According to r2SCAN, RuIr5B4 (C2/m, #12) has an optical dielectric constant (real part, 633 nm) of -3.2 and an imaginary relative permittivity (2nk) at 633 nm of 15.